Computed values

Compound & Space group & Theory & Remark & Magnetic moment [μB/formula unit] \\
\hline
CrN$_4$TiV$_2$ & P2/m & SOGGA & another spin order may be lower & 2.30 \\
Fe$_8$V & I4/mmm & r²SCAN & doubtful & 17.84 \\
Au$_4$Mg$_3$Zn & P4/mmm & r²SCAN & - & 0.00 \\
MgCuFeF6 & P321 & r²SCAN & another spin order may be lower & 5.00 \\